Q: What does DFT (r2SCAN) give for the 197Au Mössbauer spectrum of AuZnGe [No. 216]?
A: The electric quadrupole splitting at the gold nucleus is 0.00 mm/s.